Calculated properties

Re₃Ti₅ in P4/mmm | PBEsol | density of electronic states g(E) within roughly 0.2 eV on either side of the Fermi level 1.260 states/eV per atom | polycrystalline shear modulus in the Voigt-Reuss-Hill approximation 61.27 GPa | Young's modulus E in the Hill approximation 165.3 GPa | C11 328.4 GPa | C12 129.7 GPa | C13 118.7 GPa
PtRu₂ in P6₃/mmc | r2SCAN | density of electronic states g(E) within roughly 0.2 eV on either side of the Fermi level 1.126 states/eV per atom | direction-averaged Drude plasma frequency 7.232 eV | ωp (basal plane) 7.589 eV | unscreened plasma frequency along c 6.460 eV | (ρλ)_avg over directions 5.076 10⁻¹⁶ Ω m² | in-plane ρ0 × λ (⊥ c) 4.874 10⁻¹⁶ Ω m²
AuIr₃Y₄ in P4/mmm, external pressure of 1.5 GPa | r2SCAN (remark: doubtful) | density of electronic states g(E) within roughly 0.2 eV on either side of the Fermi level 0.381 states/eV per atom
Al₂PtV in P4/mmm | r2SCAN | density of electronic states g(E) within roughly 0.2 eV on either side of the Fermi level 0.583 states/eV per atom | mean magnitude of the group velocity on the Fermi surface 3.819 10⁵ m/s | direction-averaged Drude plasma frequency 4.458 eV | ωp (basal plane) 4.704 eV | unscreened plasma frequency along c 3.920 eV | (ρλ)_avg over directions 11.52 10⁻¹⁶ Ω m²
Ba₂Zn₂SiAl in P6̄m2, fixed Ba₂Zn₂SiSn cell | mBEEF | density of electronic states g(E) within roughly 0.2 eV on either side of the Fermi level 0.537 states/eV per atom
CoMn₃Nb₂ in R3̄m | r2SCAN | density of electronic states g(E) within roughly 0.2 eV on either side of the Fermi level 0.990 states/eV per atom
Co6Cu in C2/m, (001) surface, 22.0 Å film | r2SCAN | density of electronic states g(E) within roughly 0.2 eV on either side of the Fermi level 0.738 states/eV per atom | spin polarisation in the vicinity of the Fermi level -63.51 % | largest local spin magnetic moment μ_spin 2.061 μB
Ni₅PdPtFe in P4/mmm | PBEsol+SOC | density of electronic states g(E) within roughly 0.2 eV on either side of the Fermi level 1.183 states/eV per atom | largest local spin magnetic moment μ_spin 2.837 μB | largest magnitude of the atomic orbital moment μL 0.068 μB
PtCoO2 in R-3m | HSE06 | density of electronic states g(E) within roughly 0.2 eV on either side of the Fermi level 0.063 states/eV per atom
AgPd₃Hf₂ in P4mm | LAK | density of electronic states g(E) within roughly 0.2 eV on either side of the Fermi level 0.337 states/eV per atom
InZn₂Au₂(100) surface in P4/mbm, thickness t = 11.7 Å | rev-vdW-DF2 | density of electronic states g(E) within roughly 0.2 eV on either side of the Fermi level 0.345 states/eV per atom
Sn₂Ir₂Mg in P3̄m1, (112̄0) in-plane biaxial strain of +0.75% | optB88-vdW | density of electronic states g(E) within roughly 0.2 eV on either side of the Fermi level 0.406 states/eV per atom
ZrN in P-62m, +2.4% biaxial strain in the (0001) plane | r2SCAN-L | density of electronic states g(E) within roughly 0.2 eV on either side of the Fermi level 0.698 states/eV per atom | ΔE vs. the undeformed cell 19.73 meV per atom | average in-plane normal stress (+ tensile, − compressive) 10.13 GPa
Cr₂Hf₃N₅(110) surface in I4/mmm, thickness t = 8.8 Å | r2SCAN | density of electronic states g(E) within roughly 0.2 eV on either side of the Fermi level 0.184 states/eV per atom | largest local spin magnetic moment μ_spin 3.208 μB
Hg₂Cs₄PAs in P6̄m2 | HSE06 | density of electronic states g(E) within roughly 0.2 eV on either side of the Fermi level 0.525 states/eV per atom
Ga₅FeSc in P4/mmm | r2SCAN+rVV10 | density of electronic states g(E) within roughly 0.2 eV on either side of the Fermi level 0.424 states/eV per atom